the CoNiB (010) surface [#43] (thickness t = 6.9 Å) was studied in HSE06 hybrid DFT, where its theoretical band gap equals 0.0 eV.
TaPd8 [#139] was studied in AM05, where its theoretical band gap equals 0.0 eV.
Within TASK, TaSiSb [#129] is found to have a theoretical band gap of 0.0 eV.
Within HSE06 hybrid DFT, LiBaAgAs2 [I-4m2] is found to have a theoretical band gap of 0.0 eV.
Within HSE06 hybrid DFT, Cs2Mn3ScF12 [#166] is found to have a theoretical band gap of 0.0 eV.
CuVF6 [#148] was studied in HSE06 hybrid DFT (remark: doubtful), where its theoretical band gap equals 1.0 eV.
Within r2SCAN meta-GGA, Al2Am6SiS14 [#143] is found to have a theoretical band gap of 0.1 eV.
Within HSE06 hybrid DFT, NaOH [#129] is found to have a theoretical band gap of 5.3 eV.
Within r2SCAN meta-GGA, Y3Si6N11 [P4bm] is found to have a theoretical band gap of 3.5 eV.
Hf2NbV5S12 [#1] (biaxially strained by +2.4% in the (001) plane) was studied in HSE06 hybrid DFT, where its theoretical band gap equals 1.3 eV.
NiCu3 [C2/m] was studied in r2SCAN meta-GGA, where its theoretical band gap equals 0.0 eV. Measurements on Cu0.75Ni0.25 (alloy, Fm-3m) find a band gap of 0 eV (metallic, no gap).
A configurationally random alloy of La1.3Bi0.7Sn2O7 [#227] was studied in HSE06 hybrid DFT (remark: The cell didn't keep the structure that is given, since the atoms of one kind of site moved 0.21 Å together, so its values are those of a distorted form), where its theoretical band gap equals 4.3 eV.
CrC6O6 [Pnma] was studied in SCAN, where its theoretical band gap equals 3.9 eV.
Pu2VCl8 [#12] was studied in HSE06 hybrid DFT, where its theoretical band gap equals 2.2 eV.
Within HSE06 hybrid DFT, KMo5O13 [#4] is found to have a theoretical band gap of 0.6 eV.
NaSr4F10 [#12] was studied in HSE06 hybrid DFT, where its theoretical band gap equals 3.4 eV.
VPt12Sn3 [#123] was studied in r2SCAN meta-GGA, where its theoretical band gap equals 0.0 eV.
Within DD-r2SCANH with spin-orbit coupling, AlTaO4 [#12] is found to have a theoretical band gap of 7.1 eV.
Within HSE06 hybrid DFT, VW7 [#123] is found to have a theoretical band gap of 0.0 eV.
C12HNF10 [#5] was studied in HSE06 hybrid DFT, where its theoretical band gap equals 3.9 eV.
Within HSE06 hybrid DFT, Nd3CoGaSe7 [#173] (remark: 4f levels left out) is found to have a theoretical band gap of 2.2 eV.
TaPd4Cu3 [#139] was studied in r2SCAN meta-GGA, where its theoretical band gap equals 0.0 eV.
Mg4VO5 [#87] (uud state) was studied in r2SCAN meta-GGA, where its theoretical band gap equals 1.7 eV.
RbPb2VCl8 [#10] was studied in r2SCAN+U+rVV10, where its theoretical band gap equals 1.5 eV.
Gd4SiS3 [#139] was studied in HSE06 hybrid DFT, where its theoretical band gap equals 0.0 eV.
Sc2Hf2Sn2C [#139] was studied in r2SCAN meta-GGA, where its theoretical band gap equals 0.0 eV.
KBeP [P63/mmc] was studied in HSE06 hybrid DFT, where its theoretical band gap equals 1.8 eV.
Ta4ZnPd5 [#65] was studied in r2SCAN meta-GGA, where its theoretical band gap equals 0.0 eV.
KLaP4O12 [#4] was studied in r2SCAN meta-GGA, where its theoretical band gap equals 5.9 eV.
SnSe5 [#12] was studied in HSE06 hybrid DFT, where its theoretical band gap equals 0.8 eV.
Within HSE06 hybrid DFT, Ni7Pt5 [#47] is found to have a theoretical band gap of 0.0 eV.
InAl2N3 [#36] was studied in HSE06 hybrid DFT, where its theoretical band gap equals 3.5 eV.